Simulation summary

We ran HSE06 + SOC on free holes in orthorhombic O3ScY (No. 74) and found that its S at carrier concentration 1e+18 cm⁻³ and T = 900 K is 700 μV/K, its S at carrier concentration 1e+19 cm⁻³ and T = 900 K is 503 μV/K, its S at carrier concentration 1e+20 cm⁻³ and T = 900 K is 309 μV/K and its S at carrier concentration 1e+21 cm⁻³ and T = 900 K is 146 μV/K.
We ran LDA (VWN) on CsCl-type AlRu and found that its density of states within about 0.4 eV of the Fermi energy is 0.766 states/eV per atom.
We ran r2SCAN meta-GGA on monoclinic Al3B4O12Pr (No. 15) (remark: 4f levels left out) and found that its calculated band gap Eg is 5.64 eV.
When the Nb(Ti) defect in tetragonal ordered Hf0.5Ti0.5B2 (No. 119) (1 out of 9) is calculated with DFT (PBEsol), the calculated E_LUMO − E_HOMO is 0.000 eV.
We ran HSE06+D3(BJ) on the neutral Li(i) defect in trigonal AlGaSeTe (No. 156) (48-atom host supercell, chemical potentials taken from the elemental phases) (remark: doubtful: it includes the strain energy of another functional's geometry) and found that its formation energy is -0.16 eV.
When bismuthinite (Bi2S3) is calculated with r2SCAN+rVV10, the highest phonon frequency ω_max is 305 cm^-1, the DOS-weighted average phonon frequency ωav is 157 cm^-1, the Debye temp. (from avg. phonon frequency) is 300 K, the largest phonon DOS gap is 0 cm^-1, the zero-point energy is 29.1 meV atom⁻¹ and the cV(298 K) is 0.229 J/g·K.
We ran r2SCAN meta-GGA on cubic Ba2GeO6Zr (No. 225) and found that its incompressibility is 175 GPa.
When tetragonal Ag5Te4 (No. 87) is calculated with r2SCAN meta-GGA, the density of states at the Fermi level with spin-orbit coupling is 0.40 per eV per atom.
When LaRh4In (F-43m) is calculated with r2SCAN meta-GGA, the V/N is 17.8 A^3/atom.
When a neutral Au-on-Bi antisite in K5AuBi2 (R-3m) (32-atom cell, from the pure elements) is calculated with PET-OMat-S (machine-learned potential), the formation energy is 1.26 eV.
We ran r2SCAN+rVV10 on ScSbS3 (P21/m) and found that its elastic shear modulus is 19 GPa and its Young's modulus is 49 GPa.
We ran r2SCAN meta-GGA on ZrOTe (P4/nmm) and found that its ρ is 6.276 g/cm3, its mean nearest-neighbor separation is 2.483 angstrom, its length of lattice vector a is 3.657 angstrom, its c lattice constant is 9.294 angstrom and its average nearest-neighbor distance at the 13-coordinate Te site is 3.430 angstrom.
We ran r2SCAN meta-GGA on Rh3VS4 (P-43m) and found that its L* is 68, its a* value is 4, its CIELAB b* (+ yellow, − blue) is -10 and its C*ab is 11.
When LaAlO3 (Imma) (at 300 K) is calculated with r2SCAN meta-GGA, the lattice thermal conductivity κL of an individual 100 nm crystallite along the a axis is 9.2 W m-1 K-1, the κL along b in a single 100 nm grain is 8.1 W m-1 K-1 and the c-axis lattice thermal conductivity of a single 100 nm grain is 8.6 W m-1 K-1.
When rhombohedral AuCrTe2 (No. 166) is calculated with r2SCAN+rVV10, the formation energy from the elements is -0.22 eV per atom.
We ran r2SCAN meta-GGA on cubic Pd4Sr3Zn4 (No. 217) and found that its N(EF) is 0.60 per eV per atom.
When Sr3Mn2FeO9 (P-3m1) is calculated with r2SCAN+U (remark: without LO-TO splitting), the highest-frequency Γ mode without LO–TO splitting is 687 cm^-1.
We ran r2SCAN shifted to the HSE06 gap + SOC on tetragonal BrITl (No. 139) and found that its calculated energy difference ΔE (absorption onset minus band gap) is 0.36 eV, its direct optical absorption onset E_onset at 10 μm⁻¹ is 2.67 eV, its absorption coefficient at 589 nm from direct transitions is 0.00 per μm and its ideal PCE at 0.5 μm absorber thickness (direct transitions only) is 12.6 %.
When MoSe (C2/m) is calculated with r2SCAN+rVV10, the formation energy from the elements is -0.48 eV per atom. Measurements on Mo6Se6 (phase not stated) find a formation enthalpy of -478.4 kJ/mol (298 K, fluorine combustion calorimetry).
When the O(F) defect in orthorhombic BCsF4 (No. 62) (4c site (0.12, 0.25, 0.56)) is calculated with r2SCAN with HSE06 band edges, the number of singly occupied orbitals in the +2 charge state is 1, the number of singly occupied orbitals in the 0 charge state is 1 and the number of singly occupied orbitals in the -1 charge state is 0.00.
When CuCr4Se8 (F-43m) is calculated with r2SCAN meta-GGA, the formation energy from the elements is -0.68 eV per atom.
We ran r2SCAN meta-GGA on Fe3Co3Ni2 (Immm) and found that its N(EF) is 0.43 per eV per atom.
We ran MACE-MPA-0 (machine-learned potential) on trigonal La3N2S (No. 164) and found that its elastic stiffness coefficient c44 is 55.38 GPa, its ν (Hill average) is 0.286, its longitudinal wave velocity of the polycrystalline aggregate is 5.038 km s⁻¹, its isotropic aggregate VS is 2.757 km s⁻¹ and its θD from the mean sound velocity is 332.7 K.
We ran r2SCAN+rVV10 on monoclinic As2BaIn2 (No. 10) (T = 300 K) and found that its κph ∥ a is 2.4 W m-1 K-1, its κL,b is 3.5 W m-1 K-1 and its LTC along the c-axis is 2.3 W m-1 K-1.